When Na2La2TiV3O12 [R32, no. 155] (double counting: following, bands: r2scan, kelvin: 600) is calculated with r²SCAN+DMFT at 600 K, the magnetic ions' share of the states at the poorer edge of the gap by DMFT, taken as 0 if there is no gap or a wide band sets it is 0.00 %.